{"formula": "CsH5O5Zr", "sg": "#8", "xc": "r2SCAN", "total spin moment [μB/formula unit]": 0.00}
{"formula": "AuBaC4Li", "sg": "#5", "xc": "r2SCAN", "magnetic moment [μB per formula unit]": 0.00}
{"formula": "CuLaO8W2", "sg": "#2", "xc": "r2SCAN", "total magnetic moment per formula unit [μB]": 0.00}
{"formula": "Be4NaP3", "sg": "#63", "xc": "r2SCAN+rVV10", "total spin moment [μB per formula unit]": 0.00}
{"formula": "BiMnS2", "sg": "#12", "xc": "r2SCAN", "remark": "another spin order may be lower", "total magnetic moment [μB per formula unit]": 4.03}
{"formula": "PdTe5", "sg": "#10", "xc": "r2SCAN+rVV10", "magnetic moment per formula unit [μB]": 0.00}
{"formula": "BiGa3Nb12O36", "sg": "#8", "xc": "r2SCANh", "net moment [μB/formula unit]": 0.00}
{"formula": "Br4F2K2Re", "sg": "#12", "xc": "r2SCAN+rVV10", "magnetic moment [μB per formula unit]": 0.00}